Computed values

r2SCAN with HSE06 band edges gives Ta_Zr in monoclinic BaZr2F10 (C2/c, No. 15) a transition level above valence band (+1/0) of 6.39 eV and a transition level below conduction band (+1/0) of 1.90 eV.
r2SCAN gives cubic HfP2O6 (Pa-3, No. 205) an electronic permittivity of 2.97, a lowest optical vibration at Γ of 35 cm⁻¹ and a highest vibration at Γ, with the longitudinal shift of 1254 cm⁻¹.
r2SCAN shifted to the HSE06 gap with spin–orbit coupling gives trigonal CsPbYI6 (P312, No. 149) an onset of direct absorption at 1 per μm of 3.18 eV, a theoretical onset above band gap of 0.01 eV, an onset of direct absorption at 10 per μm of 3.35 eV, a direct absorption at 589 nm of 0.00 per μm and an efficiency of an ideal solar cell 0.5 μm thick by direct absorption of 2.9 %.
r2SCAN+rVV10 gives monoclinic Sc3Se3S (P21/m, No. 11) a density of 4.39 g/cm³, an energy above competing phases of 63 meV/atom, a cohesive energy of 5.39 eV/atom and a states at Fermi level of 0.33 per eV per atom.
r2SCAN+rVV10 predicts that monoclinic La10Sb3Se7 (C2/m, No. 12) has a formation energy of -2.04 eV/atom.
r2SCAN predicts that Nd2Co3Ge5 (Ibam) has a density of 8.14 g/cm³.
r2SCAN gives monoclinic CaTa2O6 (C2/m, No. 12) a formation energy of -3.24 eV/atom.
HSE06 predicts that orthorhombic Ca3InN3 (Cmcm, No. 63) has a volume of 17.1 Å³/atom.
r2SCAN+rVV10 gives the (100) surface of tetragonal Ba4Ga4SnSe12 (P-421c, No. 114) (terminated by Se over Ga and BaSe, from the bulk band edges) a surface ionization energy of 5.40 eV.
r2SCAN predicts that monoclinic VNiPt4 (C2/m, No. 12) has a plasma frequency of 4.06 eV, a rms Fermi velocity of 3.12 ×10⁵ m/s, a resistivity times mean free path of 10.3 ×10⁻¹⁶ Ω m², a lowest plasma frequency of 3.83 eV, a highest plasma frequency of 4.48 eV and a resistivity times mean free path along best axis of 8.94 ×10⁻¹⁶ Ω m².
r2SCAN gives fcc Pr a mean Bader basin volume (Pr) of 36.4 Å³.
LDA gives monoclinic Cs3K3BrCl2I3 (Cm, No. 8) a hole mass (harmonic mean over directions) of 1.207 m_e and an energy of mixing from CsKBrI and CsKClI in the R3m structure of 1.233 meV/atom.